First-principles data

- bcc Fe: SevenNet-0 (machine-learned potential) cell volume 23.04 Å³, number of atoms in the cell 2, volume per atom 11.52 Å³
- Pd₂PtTe₃Se₃ in R3: WC conventional cell volume (hexagonal axes) 582.9 Å³, number of atoms in the cell 27
- Nb₃In in P4/mmm: PBEsol cell volume V (4 atoms) 73.37 Å³, volume per atom 18.34 Å³
- Mn₅S₈ in F4̄3m: r2SCAN+rVV10 unit cell volume (Z = 4) 964.6 Å³
- PdAl in Pmmn: PET-OMat-S (machine-learned potential) unit cell volume 60.42 Å³, number of atoms in the cell 4
- TaWAs₂ in Amm2: r2SCAN unit cell volume (24 atoms) 394.9 Å³, volume per atom 16.46 Å³
- AlScCu2O2Te2 in P4mm: r2SCAN unit cell volume (8 atoms) 129.7 Å³
- CdSe in Cmc21: bond-order (force field) unit cell volume (Z = 4) 221.0 Å³
- chalcopyrite MgSnAs₂: MACE-MPA-0 (machine-learned potential) unit-cell volume 455.1 Å³, number of atoms in the cell 16
- Mg2NiAu3 in R-3m: EAM (force field) unit cell volume (hexagonal axes) 318.2 Å³, number of atoms in the cell 18
- AgCu₃O₂ in R3̄m: SevenNet-l3i5 (machine-learned potential) (remark: doubtful: it relaxed to a cell whose proportions differ from the given one's by over 8%) unit cell volume (hexagonal axes, 18 atoms) 260.9 Å³, volume per atom 14.50 Å³
- Ba4Hg5O8I2 in C2/m: r2SCAN unit cell volume (Z = 2) 937.1 Å³, volume per atom 24.66 Å³
- Y₂Sc₂InGa₂N₇ in Imm2: PBEsol unit cell volume (28 atoms) 331.4 Å³
- CdHgZnTe₃ in P3m1: PBE volume of the unit cell (6 atoms) 204.9 Å³
- Tl₂Ba₂Ca₃Cu₄O₁₂ (Tl-2234): r2SCAN+rVV10 unit-cell volume 620.1 Å³, number of atoms in the cell 46, volume per atom 13.48 Å³
- Ba₂MgIn in Imm2: r2SCAN unit cell volume (8 atoms) 311.5 Å³